## S8 Sn3 Ti1 (space group P2/m, monoclinic), isolated sheet, 2 layers
HSE06+D3 results
cleavage energy E_cl: 0.2 J m⁻²

## I6 Na2 Pt1 (space group R3̄, rhombohedral), isolated sheet, 2 layers
PET-OMat-S+D3(BJ) (machine-learned potential) results
cleavage energy E_cl: 0.3 J m⁻²

## Se6 Ta1 Ti1 Zr1 (space group R3, rhombohedral), isolated sheet, 2 layers
r²SCAN+D3(BJ) results
cleavage energy E_cl: 0.4 J m⁻²

## CdI2-type vanadium(II) bromide, isolated sheet, 4 layers
rVV10 results
remark: not the ground state
cleavage energy E_cl: 0.3 J m⁻²

## Hf1 Se2 Ta1 Te2 (space group C2/m, monoclinic), isolated sheet, 2 layers
r²SCAN+D3(BJ) results
cleavage energy E_cl: 0.4 J m⁻²

## Pt1 S6 Sn1 V1 (space group Cm, monoclinic), isolated sheet, 1 layer
rVV10 results
cleavage energy E_cl: 0.4 J m⁻²

## CdCl2-type nickel dioxide, isolated sheet, 3 layers
HSE06+D3 results
cleavage energy E_cl: 0.3 J m⁻²

## silicon ditelluride (space group P2₁/c, monoclinic), isolated sheet, 1 layer
r²SCAN+D3(BJ) results
cleavage energy E_cl: 0.3 J m⁻²

## As2 O1 S2 (space group P1, triclinic), isolated sheet, 1 layer
r²SCAN+rVV10 results
cleavage energy E_cl: 0.3 J m⁻²

## P1 Se4 Y1 (space group P1̄, triclinic), isolated sheet, 2 layers
r²SCAN+D3(BJ)-ATM results
cleavage energy E_cl: 0.2 J m⁻²

## silicon monotelluride (space group C2, monoclinic), isolated sheet, 2 layers
HSE06+D3 results
cleavage energy E_cl: 0.2 J m⁻²

## Cl1 Sb1 Se1 (space group R3̄m, rhombohedral), isolated sheet, 1 layer
r²SCAN+D3(BJ) results
cleavage energy E_cl: 0.2 J m⁻²

## ThNAt (space group P4/nmm), sheet, 3 layers
r²SCAN+D3(BJ) results
cleavage energy E_cl: 0.3 J m⁻²

## zirconium fluoride (space group Ccce, orthorhombic), isolated sheet, 1 layer
r²SCAN+D3(BJ)-ATM results
cleavage energy E_cl: 0.2 J m⁻²

## ordered In₀.₈₇₅Ga₀.₁₂₅Se₀.₆₂₅S₀.₃₇₅ (space group Pm, monoclinic), isolated sheet, 1 layer
rVV10 results
cleavage energy E_cl: 0.3 J m⁻²

## Ge1 Sb1 Se1 (space group C2/m, monoclinic), isolated sheet, 2 layers
r²SCAN+D3(BJ) results
cleavage energy E_cl: 0.4 J m⁻²